## Nb3Ru4Al (No. 65)
PBEsol results
average DOS within approximately ±0.2 eV of the Fermi level: 0.782 states/eV per atom
isotropic shear modulus μ (Hill approximation): 69.04 GPa
isotropic Young's modulus in the Voigt–Reuss–Hill (VRH) scheme: 189.6 GPa
Poisson's ratio (Voigt–Reuss–Hill average): 0.373
vL (polycrystal): 5.861 km/s
polycrystalline shear wave velocity: 2.639 km/s

## LiUO2(BO3) (P21/c)
r2SCAN results
specific heat cv at 298 K: 0.410 kJ/(kg K)

## TlMnF4 (No. 15)
r2SCAN+U results
remark: without LO-TO splitting
maximum zone-center phonon frequency (no LO-TO splitting): 589 cm-1

## HfPtZn11 (No. 12)
r2SCAN results
mean Bader atomic volume of hafnium: 16.5 Å^3
mean Bader atomic volume of platinum: 20.4 Å^3
mean Bader atomic volume of zinc: 14.0 Å^3

## FeCo2Ni (I-4m2)
r2SCAN results
net magnetic moment μ: 1.75 μ_B/atom

## ZrSe3 (zirconium triselenide) (No. 63)
r2SCAN and r2SCAN+rVV10 results
highest polar LO phonon frequency: 303 cm-1

## TiPd4(110) (No. 87), 8.7 Å slab
r2SCAN results
work function Φ: 4.38 eV

## ZrNb2O (P4/nmm)
r2SCAN results
cell volume per atom: 15.2 Å³ per atom

## monoclinic Al2O3(100) covered by LiCl(100)
r2SCAN+rVV10 with HSE06 band edges results
VBO (LiCl − Al2O3): 0.00884 eV
CBO (LiCl − Al2O3): 1.26 eV

## Bi4Te3 (No. 166)
r2SCAN+rVV10 results
cell volume per atom: 35.1 Å³ per atom

## 2H-MoS2 (P63/mmc), interstitial P, in the growth that favours it most
r2SCAN+rVV10 with HSE06 band edges results
ΔEf(q = +3) with the Fermi energy at the VBM: 3.41 eV
ΔEf(q = +2) with the Fermi energy at the VBM: 3.38 eV
ΔEf(q = 0) with the Fermi energy at the VBM: 3.52 eV
ΔEf(q = -1) with the Fermi energy at the VBM: 3.61 eV

## Os4Al13(71-2) (No. 12), Os4Al13 termination above Os4Al13
r2SCAN results
mean of the two principal surface stresses (tension positive): 1.9 N/m

## Ba2CaAl2As4 (No. 12), at T = 600 K
r2SCAN+rVV10 results
median group velocity of heat-carrying phonons along the direction of lowest thermal conductivity: 1.5 km/s
median heat-carrier lifetime in the least thermally conductive direction: 7.5 ps

## In0.25Dy0.75TaO4 (No. 13), random substitutional alloy
r2SCAN results
heat of formation: -3.33 eV/atom

## TlPd2F8 (No. 15)
r2SCAN results
DOS at the Fermi level (SOC included): 0.20 per eV per atom

## TaMnIr2 (No. 47), ε_biax = +0.75% in the (001) plane
PET-OMat-S (machine-learned potential) results
remark: not the ground state
cell volume per atom: 14.8 Å³ per atom